Calculated properties

Cu2Au3Zn2 [C2/m]; r²SCAN; energy above the hull (EAH) 58 meV/atom; cohesive energy 3.10 eV/atom; N(E_F) 0.28 per eV per atom; γ_band 4.55 mJ/(mol K²); D_calc 13.12 g/cm³; spin-orbit-corrected formation energy per atom -0.106 eV/atom
melt-quenched amorphous SiO2-GeO2 (molar ratio 65:35); r²SCAN+rVV10 (remark: a learned potential made the glass); vibrational entropy at 300 K 1.90 k_B per atom; energy of zero-point motion 96.1 meV/atom
Fe2Ir [C2/m]; r²SCAN; energy above the hull (EAH) 62 meV/atom; cohesive energy 5.60 eV/atom; N(E_F) 0.50 per eV per atom; γ_band 3.54 mJ/(mol K²); D_calc 12.93 g/cm³; spin-orbit-corrected formation energy per atom -0.114 eV/atom
CaY2In3 [P4/mmm]; r²SCAN; energy above the hull (EAH) 16 meV/atom; cohesive energy 3.51 eV/atom; N(E_F) 0.57 per eV per atom; γ_band 8.10 mJ/(mol K²); D_calc 5.77 g/cm³
melt-quenched amorphous HfO2-TeO2 (molar ratio 70:30); r²SCAN+rVV10 (remark: a learned potential made the glass); vibrational entropy at 300 K 2.57 k_B per atom; energy of zero-point motion 65.7 meV/atom
RhAg7 [Fm-3m]; r²SCAN; energy above the hull (EAH) 83 meV/atom; cohesive energy 3.11 eV/atom; N(E_F) 0.39 per eV per atom; γ_band 7.28 mJ/(mol K²); D_calc 10.63 g/cm³
La3BiO2 [I4/mmm]; r²SCAN; energy above the hull (EAH) 96 meV/atom; cohesive energy 5.71 eV/atom; N(E_F) 0.63 per eV per atom; γ_band 8.94 mJ/(mol K²); D_calc 7.60 g/cm³; spin-orbit-corrected formation energy per atom -2.408 eV/atom
AgCoZnGa [F-43m]; PBEsol+DMFT; electronic specific-heat coefficient γ 13.548 mJ/(mol K²)
SrY2S3 [Immm]; r²SCAN; energy above the hull (EAH) 50 meV/atom; cohesive energy 5.43 eV/atom; N(E_F) 0.35 per eV per atom; γ_band 4.92 mJ/(mol K²); D_calc 4.39 g/cm³
CsTl2TiBr8 [P2/m]; r²SCAN+rVV10; energy above the hull (EAH) 52 meV/atom; cohesive energy 3.10 eV/atom; N(E_F) 0.04 per eV per atom; γ_band 1.2 mJ/(mol K²); D_calc 5.33 g/cm³; spin-orbit-corrected formation energy per atom -1.214 eV/atom
LaCo4Al [Cmmm]; PBEsol+DMFT; electronic specific-heat coefficient γ 104.40 mJ/(mol K²)
Zr3VTe8 [R-3m]; PBEsol+DMFT; electronic specific-heat coefficient γ 49.94 mJ/(mol K²)
CaNi4As2 [P4_2/mnm]; r²SCAN; energy above the hull (EAH) 16 meV/atom; cohesive energy 4.31 eV/atom; N(E_F) 0.70 per eV per atom; γ_band 11.55 mJ/(mol K²); D_calc 7.22 g/cm³
Li18ZnNi3Mn4(CO3)8F18 [P-1]; harmonic phonons (r²SCAN, with PBEsol+U's Born charges); vibrational entropy S_vib at 298 K (r2SCAN) 1231 J/(mol K); molar heat capacity at constant volume at 298 K (harmonic, r²SCAN) 1330 J/(mol K); largest vibrational wavenumber at the Brillouin-zone centre (r2SCAN, LO shift omitted) 1522 1/cm; largest imaginary phonon frequency (r2SCAN, given as negative, 0 if none) 0 1/cm; softest optical mode frequency at the Γ point (r2SCAN, negative for an unstable mode) 58 1/cm; avg. phonon freq. (DFT, r2SCAN) 458 1/cm
TbMg [Pm-3m]; r²SCAN; energy above the hull (EAH) 0.0 meV/atom; N(E_F) 1.31 per eV per atom; γ_band 6.18 mJ/(mol K²); D_calc 5.54 g/cm³
Hf3TiFe8 [R3m], +1.5% biaxial strain in the (10-10) plane; PBEsol+DMFT; electronic specific-heat coefficient γ 110.28 mJ/(mol K²)